[hybrid DFT (HSE06)] AgIn2PS2 (I-4m2): calculated VBM–CBM gap = 1.2 eV
[r²SCAN+U] CeAmV2O8 (I-4m2): ΔEf = -3.1 eV/atom